Simulation summary

With r2SCAN, we obtain for CuAgIrRu (P3m1, trigonal) a minimum optical phonon frequency ω_min at the Γ point (imaginary modes negative) of 55.11 cm-1.
Calculations on CrBa2O4 (C2/m, monoclinic) with r2SCAN+U yield a ΔE_f of -2.7 eV/atom.
With r2SCAN, we obtain for K3Bi2P3O12 (C2/c, monoclinic) (remark: without LO-TO splitting) a highest Γ-point phonon frequency of 1085 cm-1.
Calculations on Ag3TlMg4 (Im-3m, cubic) with PET-OMAD-S (machine-learned potential) yield a mean atomic volume of 19 Å3/atom.
Calculations on Bi2TlNaS4 (C2/m, monoclinic) with HSE06 yield a computed direct band gap of 1.57 eV.
Calculations on NbTaCN (Pmm2, orthorhombic) with MACE-MPA-0 (machine-learned potential) yield a G_VRH of 117.7 GPa, a polycrystalline Young's modulus (Hill) of 314.0 GPa, a Poisson's ratio (Voigt–Reuss–Hill average) of 0.334, a longitudinal wave velocity of the polycrystalline aggregate of 6.566 km s⁻¹, a v_t (polycrystal) of 3.276 km s⁻¹ and a Debye temperature Θ_D from the average sound velocity of 486.9 K.
With DD-RSH-CAM with spin-orbit coupling, we obtain for BiCsSiS4 (P21/c, monoclinic) a computed excess of the smallest direct bandgap over the fundamental bandgap at the DD-RSH-CAM level of 0.07 eV.
With r2SCAN with independent particles and HSE06's gap, we obtain for Sb4O5 (P3m1, trigonal) an electronic contribution to the relative permittivity at the independent-particle level of 4.64, an Abbe coefficient of 10.0, a polarization anisotropy of the absorption onset of 0.00 eV, a maximum theoretical power conversion efficiency (PCE) of a solar absorber layer 500 nm thick of 3.1 % and an α at λ = 589 nm of 0.00 per μm.